Compound & Symmetry & Method & Result \\
\hline
Ba$_2$NdUO$_6$ & C2/m & r²SCAN+U & U spin moment magnitude (with SOC, without 4f moments) 0.89 Bohr magnetons \\
TbNpPo$_4$ & Imm2 & r²SCAN+rVV10 & Np spin moment magnitude (with SOC, without 4f moments) 3.62 Bohr magnetons; total spin moment without the 4f contribution (with SOC) 3.55 μB per formula unit \\